According to DFT (r2SCAN), PbO<sub>2</sub> (Pnnm) has a cell volume of 84.57 Å³ and a number of formula units Z of 2.
At the DFT (r2SCAN) level, K<sub>2</sub>FeAu(CN)<sub>4</sub> (P2/m) shows a cell volume of 239.2 Å³ and a number of formula units Z of 1.
According to DFT (r2SCAN), Au<sub>4</sub>MoO<sub>4</sub> (Pca2<sub>1</sub>) has a cell volume (Z = 8) of 1063 Å³.
According to DFT (PBE), NiCoAl (F-43m) has a cell volume of 165.4 Å³, a number of atoms in the cell of 12 and a volume per atom of 13.78 Å³.
At the DFT (r2SCAN) level, Zr<sub>2</sub>RuGa<sub>3</sub> (Cm) shows a cell volume of 208.6 Å³ and a number of formula units Z of 2.
According to DFT (PBEsol), SrPb(CO<sub>3</sub>)<sub>2</sub> (R3m) has a cell volume (hexagonal axes) of 385.5 Å³ and a number of formula units Z of 3.
According to DFT (r2SCAN), BaCeMnN<sub>4</sub> (P2<sub>1</sub>/m) has a cell volume of 227.2 Å³ and a number of formula units Z of 2.
At the DFT (r2SCAN) level, ZnCd4S3Te2 (P1) shows a cell volume of 275.2 Å³ and a number of atoms in the cell of 10.
At the GFN1-xTB (tight binding) level, 3R graphite (C) shows a cell volume (hexagonal axes) of 51.32 Å³ and a number of atoms in the cell of 6.
According to DFT (r2SCAN), Na<sub>2</sub>InNpS<sub>4</sub> (P2/m) has a cell volume of 181.5 Å³, a number of atoms in the cell of 8 and a volume per atom of 22.69 Å³.
At the DFT (r2SCAN) level, hexagonal K3Bi (P63/mmc) shows a cell volume (Z = 2) of 361.7 Å³.
According to MACE-MPA-0 (machine-learned potential), YLuTa<sub>2</sub>O<sub>8</sub> (I-4) has a cell volume (24 atoms) of 298.8 Å³.
According to r2SCAN+rVV10, Rb<sub>3</sub>H<sub>2</sub>(OH) (Pm) has a cell volume (7 atoms) of 147.6 Å³.
According to PET-OMat-S (machine-learned potential), PtCu2Al2 (R3m) has a cell volume (hexagonal axes) of 210.7 Å³, a number of atoms in the cell of 15 and a volume per atom of 14.04 Å³.
At the r2SCAN+rVV10 level, Na<sub>2</sub>ZnH<sub>4</sub> (I4/mmm) shows a cell volume (Z = 2) of 151.6 Å³.
At the DFT (PBEsol) level, Sr<sub>2</sub>CuNi<sub>3</sub>P<sub>4</sub> (P-4m2) shows a cell volume of 152.3 Å³ and a number of atoms in the cell of 10.
At the HSE06+D3 level, SrSnO<sub>2</sub> (Pmmn) shows a cell volume of 159.4 Å³ and a number of atoms in the cell of 8.
According to DFT (r2SCAN), MgHg<sub>2</sub> (I4/mmm) has a cell volume (6 atoms) of 130.4 Å³.
At the DFT (PBEsol) level, La<sub>2</sub>Cu<sub>2</sub>S<sub>5</sub> (P4<sub>2</sub>/m) shows a cell volume (18 atoms) of 383.3 Å³.
According to DFT (r2SCAN), Sr<sub>3</sub>Sn<sub>2</sub>O<sub>7</sub> (Cmcm) has a cell volume of 681.6 Å³ and a number of atoms in the cell of 48.
At the PET-OMAD-S (machine-learned potential) level, V<sub>2</sub>H (C2/m) shows a cell volume (6 atoms) of 55.76 Å³ and a volume per atom of 9.294 Å³.
According to DFT (PBE), LuTiSO<sub>6</sub> (P312) has a cell volume (9 atoms) of 99.38 Å³ and a volume per atom of 11.04 Å³.
At the mBEEF level, Al4NP2As (Pmm2) shows a cell volume of 142.6 Å³ and a number of formula units Z of 1.
According to DFT (r2SCAN), YTh (R-3m) has a cell volume (hexagonal axes, Z = 3) of 193.0 Å³.